{"compound": "ilmenite-type TiZnO₃", "method": "r²SCAN", "hole Fröhlich polaron binding energy [meV]": 196, "electron Fröhlich polaron binding energy [meV]": 307}
{"compound": "FeAsTe", "space_group": "P2₁/c", "method": "r²SCAN", "hole Fröhlich polaron binding energy [meV]": 12, "electron Fröhlich polaron binding energy [meV]": 16}
{"compound": "mercury phosphide HgP₂", "space_group": "R3m", "method": "r²SCAN", "hole Fröhlich polaron binding energy [meV]": 1, "electron Fröhlich polaron binding energy [meV]": 0.3}